First-principles data

* Mg2S8VY3 (No. 166): r2SCAN mean Bader charge on yttrium atoms 2.04 e, mean Bader charge on magnesium atoms 1.69 e, mean Bader charge on vanadium atoms 1.60 e, mean Bader charge on sulfur atoms -1.39 e
* NaCuHgHfSSe3 (P1): PBEsol average electron effective mass 0.49 m_0
* Hf5InRh6 (No. 71): r2SCAN N(EF) including spin-orbit coupling 0.60 per eV per atom
* Dy2O7Pt2 (No. 4): HSE06 (remark: 4f levels left out) calculated minimum direct band gap 1.79 eV